Simulation summary

Calculations on SrBa3Ge2O8 in Amm2 (+3% shear deformation between [100] and [010]) with BEEF-vdW yield a strain-induced change in total energy of 2.078 meV atom⁻¹ and a shear stress of 1.473 GPa.
Calculations on TaRhS4 (tantalum rhodium sulfide) in Pmn2_1 with r²SCAN+rVV10 yield an upper bound on the polar well depth of 2.9 meV atom⁻¹ and an energy of the nonpolar reference structure relative to the polar phase of 2.9 meV atom⁻¹.
With HSE06 hybrid DFT, we obtain for La3VO6 (lanthanum vanadium oxide) in Cmc2_1 a largest unsigned sphere-projected magnetic moment among vanadium sites of 1.45 μ_B.
With r²SCAN with HSE06's shift, we obtain for melt-quenched amorphous ZrSiHfOxNy (Zr:Si:Hf = 63:22:15, O:N = 89:11) (remark: a learned potential made the glass) a calculated Tauc gap of 4.259 eV and an optical constant n at 633 nm of 2.121.
With r2SCAN meta-GGA, we obtain for bismuth metaphosphate in P2_1/c (T = 600 K) a phonon thermal conductivity of 1.0 W/(m K), a k_L (no isotope scattering) of 1.0 W/(m K), a lattice contribution to the thermal conductivity with 100 nm grains of 0.99 W/(m K), a thermal diffusivity due to phonons of 0.39 mm²/s and a constant-volume volumetric heat capacity ρc_v of 2.67 MJ/(m³ K).
With r²SCAN with HSE06 band edges, we obtain for Tm on La's site in LaTmO3 in Pnma (in the growth that favours it most) (remark: further charges may be stable) a formation energy E_f of the defect with charge 0 for a Fermi level at the top of the valence band of 0.92 eV, a formation energy E_f of the defect with charge -1 for a Fermi level at the top of the valence band of 6.52 eV and a formation energy E_f of the defect with charge -2 for a Fermi level at the top of the valence band of 12.03 eV.
Calculations on ScMoMn in Imma with r2SCAN meta-GGA yield a shortest Mo–Mo distance of 2.54 Å, a minimum molybdenum–manganese bond distance d_min of 2.63 Å and a minimum scandium–manganese bond distance d_min of 3.02 Å.
With r2SCAN meta-GGA, we obtain for LaCu4Ag in F-43m a bare Drude plasma energy of 3.47 eV, an energy of the lowest-lying plasmon of 10.41 eV, a plasmonic figure of merit −ε′/ε″ at 633 nm of 0.09, a solar absorptance at zero transmittance of 41 %, a T_vis of a 10 nm film of 26 % and an avg. Im ε_inter for λ from 800 to 2500 nm of 32.
Calculations on Hf2TaRu5Si2 (hafnium tantalum ruthenium silicide) in P4/mbm with r2SCAN meta-GGA yield an imaginary part of the interband dielectric function at 3 eV of 25 and an imaginary part of the interband dielectric function at 5 eV of 15.
Calculations on HfTaW14 intermetallic in Cmmm with r2SCAN meta-GGA yield an unsigned quadrupole coupling constant (QCC) of Ta of 328 MHz and a position of the highest-frequency peak in the tantalum NQR spectrum of 67.2 MHz.
With r²SCAN+SOC, we obtain for AlCaAsO in P6_3mc a valence-band spin-splitting energy of 0.00 meV and a spin-splitting energy ΔE (CB) of 0.00 meV.
Calculations on Sc4CaB4ON2 in P-3m1 with r2SCAN meta-GGA yield a bulk modulus B_0 of 177 GPa.
With r2SCAN meta-GGA, we obtain for Ba3Si4P6 in P21/m (at 600 K) a median mean free path of heat-carrying phonons of 3.5 nm, a median group velocity of heat-carrying phonons of 2.3 km/s and a median heat-carrier lifetime of 2.1 ps.
Calculations on bilayer calcium ruthenate in Cmc2_1 with r2SCAN meta-GGA yield a volume of 12.1 Å3/atom.
With r²SCAN+rVV10 with HSE06 band edges, we obtain for the hexagonal WSe2 (0001)/tetragonal PbTiO3 (100) interface a hole barrier from WSe2 into PbTiO3 of 0.76 eV and an electron barrier from PbTiO3 into WSe2 of -0.68 eV.
With r²SCAN+rVV10, we obtain for AuInS2 (gold indium sulfide) in Ibam a formation energy of -0.48 eV atom⁻¹.
Calculations on LaZn2Ga2 intermetallic in I4/mmm with r2SCAN meta-GGA yield a 5d-projected local density of states at the Fermi level per eV per lanthanum atom of 0.47, a 4f-projected local density of states at the Fermi level per eV per lanthanum atom of 0.083, a 3d-projected local density of states at the Fermi level per eV per zinc atom of 0.010, a 4s-projected local density of states at the Fermi level per eV per gallium atom of 0.022 and a 4p-projected local density of states at the Fermi level per eV per gallium atom of 0.28.
With PET-OMat-S (machine-learned potential), we obtain for SrMgAg2Si2 (strontium magnesium silver silicide) in P-3m1 (remark: without LO-TO splitting) a highest-frequency Γ mode without LO–TO splitting of 249 cm-1.
With N12, we obtain for AgZnBi intermetallic in C2/m (remark: doubtful) a calculated electronic band gap of 0.00 eV.
With r²SCAN shifted to the HSE06 gap, we obtain for KEuS2O8 in P-3m1 a direct absorption onset at α = 1 μm⁻¹ of 2.87 eV, a calculated absorption onset relative to the band gap of 0.03 eV, a direct absorption onset at α = 10 μm⁻¹ of 2.93 eV, a direct absorption coefficient at 589 nm of 0.00 per μm and a theoretical maximum power conversion efficiency of a 0.5 μm thick solar cell from direct absorption of 6.0 %.
With HSE06 hybrid DFT, we obtain for TiNiAgAl intermetallic in F-43m a bulk modulus B_0 of 137 GPa.
Calculations on LiSr3MoO6 (lithium strontium molybdenum oxide) in C2/c with r²SCAN+U yield a shear modulus G of 50.3 GPa, a Young's modulus (Y) of 130 GPa, a lateral contraction ratio ν of 0.29, a D_calc of 5.04 g/cm3, a bulk modulus of elasticity of 102 GPa and a universal anisotropy index A^U of 0.22.
With r2SCAN meta-GGA, we obtain for Ca3LaMn2O8 (calcium lanthanum manganese oxide) in Amm2 a formation energy of -2.93 eV atom⁻¹.
With DFT (PBEsol), we obtain for MgGeTe2 in R-3m (remark: doubtful) a low-frequency dielectric constant of 82.6.
With r2SCAN meta-GGA, we obtain for PNi2GaO6 in R3 a C13 of 111.7 GPa, a C33 of 340.3 GPa, a C44 of 70.85 GPa, a maximum site-projected spin moment of 1.644 μ_B, an isotropic Poisson ratio (VRH) of 0.317 and a longitudinal sound speed in the polycrystalline material of 7.494 km/s.
With r²SCAN+SOC, we obtain for SrGeP2 in C2/c a r2SCAN band gap with spin-orbit coupling of 1.19 eV.
Calculations on melt-quenched amorphous As24S69Sb7 with r²SCAN+rVV10 (remark: a learned potential made the glass) yield a material density of 3.015 g/cm3, a Young's modulus (Y) of 14.969 GPa, an average bond distance of 2.286 Å and a ΔE_form of -0.045 eV atom⁻¹.
With r²SCAN+rVV10, we obtain for Ti2PdBi intermetallic in P-3m1 a number of electrons in occupied 3d states per Ti atom of 2.9, a normalized first moment of the occupied Ti 3d projected density of states about E_F of -1.45 eV, a number of electrons in occupied 4d states per Pd atom of 9.2, a normalized first moment of the occupied Pd 4d projected density of states about E_F of -3.88 eV, a number of electrons in occupied 6s states per Bi atom of 1.8 and a normalized first moment of the occupied Bi 6s projected density of states about E_F of -10.62 eV.
Calculations on Y2HfAs3 (yttrium hafnium arsenide) in I4/mmm with r2SCAN meta-GGA yield a volume of 22.7 Å3/atom.
Calculations on melt-quenched amorphous Zr0.79Ti0.21O2 with r²SCAN+rVV10 (remark: a learned potential made the glass) yield a k_min(300 K) in the Cahill-Pohl model of 1.1 W/(m K), a κ_min (Cahill-Pohl, high-T limit) of 1.3 W/(m K), a speed of sound (longitudinal) of 6.18 km/s and a shear wave velocity of 3.18 km/s.
Calculations on an O interstitial in Ca6SnO8 (calcium tin oxide) in Fm-3m with r²SCAN with HSE06 band edges yield a charge-state transition level (1−/2−) referenced to the VBM of 4.04 eV and a charge-state transition level (1−/2−) under the CBM of 0.86 eV.
Calculations on BiAsTeSe2 in R3m with r²SCAN+rVV10 and r²SCAN yield an average ion-clamped dielectric constant of 23.29.